First-principles data

Ba₅In₄S₇Te₄ (Imm2)
functional: r²SCAN and r²SCAN+rVV10
highest polar LO phonon frequency: 356 cm-1